At the r2SCAN+rVV10 shifted to the HSE06 gap level, KPCl6 (space group F-43m) shows a direct absorption at 589 nm of 0.00 per μm and an efficiency of an ideal solar cell 0.5 μm thick by direct absorption of 1.2 %.
According to r2SCAN+U shifted to the HSE06 gap, cubic Cu3ZnMn4O12 (space group Im-3) has a direct absorption at 589 nm of 1.5 per μm and an efficiency of an ideal solar cell 0.5 μm thick by direct absorption of 12.4 %.
At the r2SCAN shifted to the HSE06 gap level, cubic TiMnCoGe (space group F-43m) shows a direct absorption at 589 nm of 14 per μm and an efficiency of an ideal solar cell 0.5 μm thick by direct absorption of 24.0 %.
According to r2SCAN shifted to the HSE06 gap, cubic PdSi64 (space group P-43m) has a direct absorption at 589 nm of 1.2 per μm and an efficiency of an ideal solar cell 0.5 μm thick by direct absorption of 13.5 %.